Simulation summary

compound & space group & case & functional & computed band gap [eV] \\
\hline
CaLiGa3 & I-4m2 & -1.5% uniaxial strain along [100] & DFT-LDA & 0.00 \\